Computed values

| crystal | symmetry | functional | result |
|---|---|---|---|
| NiPt2Zn8 | Immm | DFT-r2SCAN | nickel 3d density of states at the Fermi energy per eV per nickel atom 0.45; platinum 5d density of states at the Fermi energy per eV per platinum atom 0.15; zinc 3d density of states at the Fermi energy per eV per zinc atom 0.006 |
| hexagonal ZnBaSi | P63/mmc, no. 194 | DFT-r2SCAN | barium 5d density of states at the Fermi energy per eV per barium atom 0.30; zinc 3d density of states at the Fermi energy per eV per zinc atom 0.008; silicon 3p density of states at the Fermi energy per eV per silicon atom 0.24 |
| Ta4V3Rh | P4/mmm | DFT-r2SCAN | tantalum 5d density of states at the Fermi energy per eV per tantalum atom 0.61; vanadium 3d density of states at the Fermi energy per eV per vanadium atom 1.19; rhodium 4d density of states at the Fermi energy per eV per rhodium atom 0.31 |
| monoclinic Au5La4Ge2 | P2/m, no. 10 | DFT-r2SCAN | lanthanum 5d density of states at the Fermi energy per eV per lanthanum atom 0.81; lanthanum 4f density of states at the Fermi energy per eV per lanthanum atom 0.10; gold 5d density of states at the Fermi energy per eV per gold atom 0.070; germanium 4s density of states at the Fermi energy per eV per germanium atom 0.027; germanium 4p density of states at the Fermi energy per eV per germanium atom 0.46 |
| orthorhombic GaTi3C | Pmmn, no. 59 | DFT-r2SCAN | titanium 3d density of states at the Fermi energy per eV per titanium atom 0.68; gallium 4s density of states at the Fermi energy per eV per gallium atom 0.013; gallium 4p density of states at the Fermi energy per eV per gallium atom 0.16; carbon 2p density of states at the Fermi energy per eV per carbon atom 0.070 |
| LaMg8Ni4 | I4/mmm | DFT-r2SCAN | lanthanum 5d density of states at the Fermi energy per eV per lanthanum atom 1.80; lanthanum 4f density of states at the Fermi energy per eV per lanthanum atom 0.083; nickel 3d density of states at the Fermi energy per eV per nickel atom 0.56 |
| orthorhombic PdLaSb3 | Pbcm, no. 57 | r²SCAN+rVV10 | lanthanum 5d density of states at the Fermi energy per eV per lanthanum atom 0.15; lanthanum 4f density of states at the Fermi energy per eV per lanthanum atom 0.060; palladium 4d density of states at the Fermi energy per eV per palladium atom 0.14; antimony 5s density of states at the Fermi energy per eV per antimony atom 0.030; antimony 5p density of states at the Fermi energy per eV per antimony atom 0.23 |
| orthorhombic AuPtPdY | Pmmm, no. 47 | DFT-r2SCAN | yttrium 4d density of states at the Fermi energy per eV per yttrium atom 0.090; palladium 4d density of states at the Fermi energy per eV per palladium atom 0.14; platinum 5d density of states at the Fermi energy per eV per platinum atom 0.052; gold 5d density of states at the Fermi energy per eV per gold atom 0.026 |
| monoclinic Zn2AgLa2 | C2/m, no. 12 | DFT-r2SCAN | lanthanum 5d density of states at the Fermi energy per eV per lanthanum atom 1.04; lanthanum 4f density of states at the Fermi energy per eV per lanthanum atom 0.12; silver 4d density of states at the Fermi energy per eV per silver atom 0.048; zinc 3d density of states at the Fermi energy per eV per zinc atom 0.010 |
| hexagonal Ta9Co2S6 | P-62m, no. 189 | DFT-r2SCAN | cobalt 3d density of states at the Fermi energy per eV per cobalt atom 0.61; tantalum 5d density of states at the Fermi energy per eV per tantalum atom 0.53; sulfur 3p density of states at the Fermi energy per eV per sulfur atom 0.060 |
| orthorhombic RuPuB2 | Pnma, no. 62 | DFT-r2SCAN | plutonium 6d density of states at the Fermi energy per eV per plutonium atom 0.25; plutonium 5f density of states at the Fermi energy per eV per plutonium atom 1.28; ruthenium 4d density of states at the Fermi energy per eV per ruthenium atom 0.33; boron 2p density of states at the Fermi energy per eV per boron atom 0.071 |
| orthorhombic In7Mg3Ca | Cmcm, no. 63 | DFT-r2SCAN | calcium 3d density of states at the Fermi energy per eV per calcium atom 0.35; indium 5s density of states at the Fermi energy per eV per indium atom 0.089; indium 5p density of states at the Fermi energy per eV per indium atom 0.35 |